Computed values

amorphous O$_{62.5}$Al$_{25}$Hf$_{12.5}$, substitutional C on the Al site (C$_{\mathrm{Al}}$), avg. over sites; DFT-HSE06 (remark: this method missed its lab check; a learned potential made the glass; only 2 of 6 sites gave a value); vertical transition level (0 → -1) relative to the valence band maximum: 6.07 eV; unrelaxed charge transition level, energy below E$_{CBM}$, 0 → -1 in the 0 geometry: -0.25 eV
amorphous O$_{57.14}$Al$_{28.57}$Mg$_{14.29}$, Ag interstitial defect (Ag$_{\mathrm{i}}$), avg. over sites; DFT-HSE06 (remark: this method missed its lab check; a learned potential made the glass); vertical transition level (+2 → +1) relative to the valence band maximum: 2.05 eV; unrelaxed charge transition level, energy below E$_{CBM}$, +2 → +1 in the +2 geometry: 3.13 eV; vertical transition level (0 → +1) relative to the valence band maximum: 2.63 eV; unrelaxed charge transition level, energy below E$_{CBM}$, 0 → +1 in the 0 geometry: 2.55 eV
amorphous O$_{63.64}$La$_{18.18}$Si$_{18.18}$, C interstitial defect (C$_{\mathrm{i}}$), avg. over sites; DFT-HSE06 (remark: this method missed its lab check; a learned potential made the glass); vertical transition level (+1 → +2) relative to the valence band maximum: 1.85 eV; unrelaxed charge transition level, energy below E$_{CBM}$, +1 → +2 in the +1 geometry: 3.98 eV; vertical transition level (+1 → 0) relative to the valence band maximum: 5.31 eV; unrelaxed charge transition level, energy below E$_{CBM}$, +1 → 0 in the +1 geometry: 0.54 eV; vertical transition level (0 → +1) relative to the valence band maximum: 1.23 eV; unrelaxed charge transition level, energy below E$_{CBM}$, 0 → +1 in the 0 geometry: 4.61 eV
amorphous O$_{66.67}$Zr$_{33.33}$, substitutional C on the Zr site (C$_{\mathrm{Zr}}$), avg. over sites; DFT-HSE06 (remark: this method missed its lab check; a learned potential made the glass); vertical transition level (-2 → -1) relative to the valence band maximum: 1.03 eV; unrelaxed charge transition level, energy below E$_{CBM}$, -2 → -1 in the -2 geometry: 4.18 eV
amorphous La2Hf2O7, interstitial O, mean over sites; DFT-HSE06 (remark: this method missed its lab check; a learned potential made the glass; only 3 of 6 sites gave a value); vertical transition level (-2 → -1) relative to the valence band maximum: 0.29 eV; unrelaxed charge transition level, energy below E$_{CBM}$, -2 → -1 in the -2 geometry: 5.10 eV
amorphous Y2O3, Sn on Y's site, mean over sites; DFT-HSE06 (remark: this method missed its lab check; a learned potential made the glass); vertical transition level (+1 → 0) relative to the valence band maximum: 5.26 eV; unrelaxed charge transition level, energy below E$_{CBM}$, +1 → 0 in the +1 geometry: -0.05 eV; vertical transition level (0 → +1) relative to the valence band maximum: 1.71 eV; unrelaxed charge transition level, energy below E$_{CBM}$, 0 → +1 in the 0 geometry: 3.44 eV; vertical transition level (0 → -1) relative to the valence band maximum: 4.28 eV; unrelaxed charge transition level, energy below E$_{CBM}$, 0 → -1 in the 0 geometry: 0.87 eV
amorphous O$_{60}$Ga$_{40}$, Ti interstitial defect (Ti$_{\mathrm{i}}$), avg. over sites; DFT-HSE06 (remark: this method missed its lab check; a learned potential made the glass); vertical transition level (+2 → +3) relative to the valence band maximum: 1.64 eV; unrelaxed charge transition level, energy below E$_{CBM}$, +2 → +3 in the +2 geometry: 2.08 eV; vertical transition level (+1 → +2) relative to the valence band maximum: 2.18 eV; unrelaxed charge transition level, energy below E$_{CBM}$, +1 → +2 in the +1 geometry: 1.54 eV
amorphous Al$_{50}$N$_{50}$, substitutional P on the Al site (P$_{\mathrm{Al}}$), avg. over sites; DFT-HSE06 (remark: this method missed its lab check in oxides; a learned potential made the glass; only 3 of 6 sites gave a value); vertical transition level (-1 → 0) relative to the valence band maximum: 1.16 eV; unrelaxed charge transition level, energy below E$_{CBM}$, -1 → 0 in the -1 geometry: 2.42 eV
amorphous O$_{71.43}$Ta$_{28.57}$, substitutional Na on the Ta site (Na$_{\mathrm{Ta}}$), avg. over sites; DFT-HSE06 (remark: this method missed its lab check; a learned potential made the glass); vertical transition level (-3 → -4) relative to the valence band maximum: 3.77 eV; unrelaxed charge transition level, energy below E$_{CBM}$, -3 → -4 in the -3 geometry: 1.12 eV